Simulation summary

According to revTPSS, D0a NbNi<sub>3</sub> has a cell volume V of 95.20 Å³ and a number of formula units Z of 2.
At the r2SCAN+rVV10 level, Rb<sub>2</sub>Nb<sub>40</sub>Sb<sub>11</sub>Se<sub>4</sub>I<sub>2</sub> (Imm2) shows a volume of the unit cell of 2476 Å³ and a number of atoms in the cell of 118.
At the optB88-vdW level, NaAgGa2Te4 (I-4) shows a unit cell volume (Z = 2) of 527.3 Å³.
According to DFT-r2SCAN, Ta<sub>5</sub>N<sub>3</sub> (Cmc2<sub>1</sub>) has a unit-cell volume (160 atoms) of 2048 Å³.